Simulation summary

Within r2SCAN+U, Mg30ZnMnO32 in P4/mmm is found to have a mean atomic volume of 9 A^3/atom.
Y8C3N in R-3m was studied in rev-vdW-DF2, where its theoretical density equals 4.79 g/cm3.
PtV2S6 in C2/m (at 1.5 gigapascals) was studied in rVV10, where its mean density of states in a window of roughly ±0.2 eV centred on E_F equals 0.194 states/eV per atom.
Fr4ZnP2 in R-3m was studied in DFT (PBEsol) (remark: doubtful), where its ⟨ε_∞⟩ equals 6.048 and its static refractive index n(0) averaged over directions equals 2.459.
F-43m GaSb(110) on I-42d AgAlTe2(110), fit 3 was studied in r2SCAN+rVV10, where its ideal work of separation equals 0.50 J/m², its shortest interatomic distance across the interface equals 2.45 angstrom and its interfacial dipole equals -0.03 eV.
Within r2SCAN meta-GGA, TlNbSe2 in P-6m2 is found to have an E_form of -0.9 eV atom⁻¹.
Within r2SCAN with HSE06 band edges, a nitrogen-for-oxygen substitution (N_O) in La2Ag2O2TeSe in P4mm (in the growth limit that most favours this defect) is found to have an E_form at the VBM (q = 0) of 2.71 eV and an E_form at the VBM (q = -1) of 2.74 eV.
F on O's site next to Ti on Ga's site in β-Ga2O3 in C2/m was studied in HSE06 hybrid DFT, where its binding energy E_b for F_O^{+} + Ti_Ga^{+} → (F_O-Ti_Ga)^{2+} (energy released on pairing) equals -0.61 eV and its binding energy E_b for F_O^{+} + Ti_Ga^{0} → (F_O-Ti_Ga)^{+} (energy released on pairing) equals 0.05 eV.
Within r2SCAN meta-GGA, Zr2TiAg in P4/mmm is found to have a wavelength at the reflectance minimum of 450 nm and a reflectivity at the dip wavelength of 53 %.
Holes in the valence band of orthorhombic FeS2 was studied in r2SCAN + spin-orbit coupling (remark: The undoped crystal's own electrons and holes change the coefficient by 10 μV/K or more up to 10¹⁸ per cm³ at 900 K, and the second set's often at heavier doping and lower temperature too. Those values hang on the gap, and on giving electrons and holes the same relaxation time. r2SCAN usually makes a gap too narrow. HSE06 gives these bands a gap of 2.23 eV), where its peak relaxation-time-normalized power factor at 300 K equals 30 ×10¹⁰ W/(m K² s), its peak relaxation-time-normalized power factor at 600 K equals 66 ×10¹⁰ W/(m K² s) and its peak relaxation-time-normalized power factor at 900 K equals 81 ×10¹⁰ W/(m K² s).
CsCr3V2Se8 in C2/m was studied in r2SCAN meta-GGA, where its mean-field transition temperature T_MF equals 774 K, its Weiss temperature equals 371 K, its magnon bandwidth equals 321 meV, its max. magnon speed equals 7.5 km s⁻¹ and its minimum spin-wave velocity equals 3.2 km s⁻¹.
Within HSE06 hybrid DFT, YSi8O in R-3m is found to have a theoretical bandgap of 1.2 eV.